DFT results

Calculations on YTaON2 (P1) with r²SCAN yield a cohesive energy including spin-orbit coupling of 7.05 eV/atom.
Calculations on Na3LiHf2O6 (C2/m) with r²SCAN yield a cohesive energy including spin-orbit coupling of 5.71 eV/atom.
With r²SCAN, we obtain for Na3OsN3 (Cmcm) a cohesive energy including spin-orbit coupling of 3.89 eV/atom.
With r²SCAN, we obtain for LiHfF5 (C2/c) a cohesive energy including spin-orbit coupling of 5.49 eV/atom.